Task: estimate the rev-vdW-DF2 result for GeSn₂Zn₃O₆ (space group #99) (at 2 GPa) (remark: doubtful).
Answer: mh* (harmonic average over directions) 0.879 m0

Q: What does PBEsol give for ordered Zr₀.₇₅Ti₀.₂₅SiO₄ (space group #5) (remark: doubtful: it relaxed to a cell whose proportions differ from the given one's by over 8%)?
A: The mh* (harmonic average over directions) is 1.488 m0 and the ΔE_mix vs. I41/a ZrSiO₄ and I41/a TiSiO₄ is 12.57 meV per atom.

Task: estimate the r2SCAN+D3(BJ)-ATM result for MgBiS₂I (space group #12).
Answer: mh* (harmonic average over directions) 0.807 m0

Task: estimate the r2SCAN result for CaFeCl₅ (space group #15) (remark: not the ground state; doubtful).
Answer: mh* (harmonic average over directions) 1.567 m0

Task: estimate the LDA result for HgZnS2 (space group P63mc).
Answer: mh* (harmonic average over directions) 0.165 m0, Hill-averaged shear modulus GH 23.68 GPa, isotropic Young's modulus in the Voigt–Reuss–Hill (VRH) scheme 64.10 GPa, elastic tensor component C11 98.98 GPa and elastic tensor component C12 56.72 GPa

Task: estimate the rVV10 result for C₁₆H₁₄IN₃S₂ (space group #1) (at 6 GPa) (remark: doubtful).
Answer: mh* (harmonic average over directions) 4.917 m0

Task: estimate the MS2 result for NaLi₂VO₄ (space group #121).
Answer: mh* (harmonic average over directions) 3.143 m0

Task: estimate the BLYP+D3(BJ) result for RbB₃S₅ (space group #1) (remark: doubtful).
Answer: mh* (harmonic average over directions) 2.714 m0

Q: What does PBEsol give for RbLiPtF₆ (space group #149) (remark: doubtful)?
A: The mh* (harmonic average over directions) is 6.659 m0.

Task: estimate the TASK result for Ag2In2TeSe3 (space group C2).
Answer: mh* (harmonic average over directions) 0.294 m0

Task: estimate the EV93 result for RbAgTl₂BrCl₃ (space group #6).
Answer: mh* (harmonic average over directions) 1.996 m0

Task: estimate the BEEF-vdW result for CdHgGeSiP4 (space group I-4).
Answer: mh* (harmonic average over directions) 0.190 m0 and ΔE_mix vs. I4̄ Cd₂GeSiP₄ and I4̄ Hg₂GeSiP₄ 0.035 meV per atom

Q: What does LDA give for NbV₃O₁₀ (space group #1) (remark: doubtful)?
A: The mh* (harmonic average over directions) is 6.404 m0.

Task: estimate the LDA result for PbZrS₃ (space group #221) (remark: doubtful).
Answer: mh* (harmonic average over directions) 0.747 m0

Q: What does r2SCAN give for LaHgPO (space group #129)?
A: The mh* (harmonic average over directions) is 0.364 m0.

Task: estimate the optB88-vdW result for Cs2Li3I5 (space group C2/m).
Answer: mh* (harmonic average over directions) 0.897 m0

Q: What does PBEsol+D3 give for K₂CaZnF₆ (space group #225)?
A: The mh* (harmonic average over directions) is 2.019 m0.

Task: estimate the PBEsol+D3(BJ) result for C₅H₅FIN (space group #11) (remark: doubtful).
Answer: mh* (harmonic average over directions) 3.183 m0

Q: What does rVV10 give for Bi₄SOSe₂Cl₄ (space group #8)?
A: The mh* (harmonic average over directions) is 1.049 m0 and the maximum phonon frequency at Γ (simulation cell) is 396.6 1/cm.

Task: estimate the r2SCAN+D3(BJ) result for WMo2Se6 (space group P-6m2) (-3% biaxial strain in the (0001) plane).
Answer: mh* (harmonic average over directions) 0.710 m0, total energy per atom referenced to zero strain 28.85 meV per atom and average of the two in-plane principal stresses (tension taken as positive) -7.546 GPa

Q: What does PBEsol give for K4InBrCl4 (space group Cm) (+1.2% biaxial strain in the (001) plane)?
A: The mh* (harmonic average over directions) is 0.938 m0, the total energy per atom referenced to zero strain is 0.624 meV per atom and the average of the two in-plane principal stresses (tension taken as positive) is 0.402 GPa.

Q: What does r2SCAN+rVV10 give for Sb2S2Se (space group R-3m) (remark: doubtful)?
A: The mh* (harmonic average over directions) is 0.816 m0.

Task: estimate the r2SCAN+rVV10 result for LaInCdTeSe₂ (space group #6).
Answer: mh* (harmonic average over directions) 0.860 m0

Task: estimate the rev-vdW-DF2 result for SnGeSe2 (space group Pm) (-1.5% uniaxial strain along [010]).
Answer: mh* (harmonic average over directions) 0.272 m0, total energy per atom referenced to zero strain 0.932 meV per atom and tension-positive uniaxial stress -0.725 GPa